Computed values

DFT-r2SCAN predicts that the (010) surface of Zn12ScZrTi4O7N11 (space group Pc) has a r2SCAN E_ads(CH4, molecular) of -0.37 eV.

DFT-r2SCAN predicts that the (100) facet of cubic Sr3Ta4O12 (space group Im-3, cubic) has a r2SCAN E_ads(CH4, molecular) of -0.23 eV.